First-principles data

crystal  space group  method  result
Ni4W  I4/m  MACE-MPA-0 (machine-learned potential)  volume of the unit cell 117.7 Å³; number of formula units Z 2
ZrOSe  P213  DFT (r2SCAN)  volume of the unit cell (Z = 4) 199.7 Å³; volume per atom 16.65 Å³
Au4S6SiSn  Cm  DFT (r2SCAN)  volume of the unit cell 608.5 Å³; number of atoms in the cell 24
Cd3Se7Zn4  R3m  Stillinger-Weber (force field)  volume of the unit cell (hexagonal axes, 42 atoms) 1039 Å³